Calculated properties

Co3Rh [Pmm2]
functional: r²SCAN
reflectance (450 nm): 65 %
reflectance (550 nm): 66 %
reflectance (633 nm): 67 %
reflectance (650 nm): 67 %

Mg5Ga4Ge [P4/mmm]
functional: r²SCAN
reflectance (450 nm): 73 %
reflectance (550 nm): 76 %
reflectance (633 nm): 69 %
reflectance (650 nm): 76 %

CoNi3 [P6_3/mmc]
functional: r²SCAN
reflectance (450 nm): 68 %
reflectance (550 nm): 72 %
reflectance (633 nm): 71 %
reflectance (650 nm): 71 %

La2Ga4Al3 [Cmce]
functional: r²SCAN
reflectance (450 nm): 64 %
reflectance (550 nm): 66 %
reflectance (633 nm): 64 %
reflectance (650 nm): 65 %